Computed values

Calculations on C1 Co1 Y1 (No. 131) with r²SCAN yield a ρ_calc of 5.79 g/cm3 and a total DOS at the Fermi energy of 0.50 per eV per atom.
When unstrained Ir (Fm-3m) is measured, the density is 22420 kg/m³, or 22.42 g/cm³ (at STP). With GGA-PBEsol, we obtain for face-centered cubic Ir (ε_biax = +3% in the (001) plane) a ρ_calc of 21.92 g/cm3, a mean NN distance of 2.719 Å, a shortest center-to-vertex distance in the Ir coordination polyhedron of 2.719 Å, a first-shell Ir bond distance (max.) of 2.790 Å and an εzz (z normal to the (001) plane) of -2.306 %.
In the lab, Li3 Mn1 N2 (cubic, CaF2-type superstructure) shows a density of 3.07 g/cm³ (X-ray diffraction). With r²SCAN, we obtain for Li3 Mn1 N2 (No. 72) a ρ_calc of 3.19 g/cm3 and an E_coh per atom of 3.52 eV per atom.
With r²SCAN, we obtain for Cl6 K1 Mn1 Sb1 (No. 149) a ρ_calc of 2.64 g/cm3, an E_hull (compound itself excluded from the hull) of 21 meV/atom and an E_coh per atom of 3.10 eV per atom.
Calculations on Ce3TlC (Pm-3m) with r²SCAN yield a ρ_calc of 8.23 g/cm3, an E_hull (compound itself excluded from the hull) of -100 meV/atom, an E_coh per atom of 4.75 eV per atom and a total DOS at the Fermi energy of 1.06 per eV per atom.
Calculations on Np1 Pd2 Si2 (No. 139) with r²SCAN yield a ρ_calc of 9.65 g/cm3, an E_hull (compound itself excluded from the hull) of -67 meV/atom, an E_coh per atom of 5.22 eV per atom and a total DOS at the Fermi energy of 0.56 per eV per atom.
Calculations on As6 Hf1 K2 O12 (No. 14) with r²SCAN yield a ρ_calc of 3.65 g/cm3 and an E_coh per atom of 4.61 eV per atom.
Calculations on Li3Sn (Fm-3m) with r²SCAN yield a ρ_calc of 3.27 g/cm3, an E_hull (compound itself excluded from the hull) of 16 meV/atom, an E_coh per atom of 2.41 eV per atom and a total DOS at the Fermi energy of 0.32 per eV per atom.
With GGA-PBEsol, we obtain for 3R-CaGe₂ (No. 166) a ρ_calc of 4.382 g/cm3, a mean NN distance of 2.711 Å, a lattice parameter a of 3.948 Å, a c-axis lattice parameter of 15.61 Å and a ⟨dNN⟩ (Ge site, 3-fold coordination) of 2.535 Å.
Calculations on N4 Si2 W1 (No. 194) with r²SCAN yield a ρ_calc of 6.71 g/cm3, an E_hull (compound itself excluded from the hull) of -74 meV/atom and an E_coh per atom of 6.32 eV per atom.
In experiments on WSb2O6 (tungstibite, P21212), the density is 6.9 g/cm³ (single crystal). With GGA-PBE, we obtain for WSb2O6 (P21/c) a ρ_calc of 6.87 g/cm3, an E_hull (compound itself excluded from the hull) of 106 meV/atom, an E_coh per atom of 5.20 eV per atom and a total DOS at the Fermi energy of 0.04 per eV per atom.
Calculations on Cd3 Rh4 Sn1 (No. 229) with r²SCAN yield a ρ_calc of 11.09 g/cm3, an E_hull (compound itself excluded from the hull) of 15 meV/atom, an E_coh per atom of 3.82 eV per atom and a total DOS at the Fermi energy of 0.40 per eV per atom.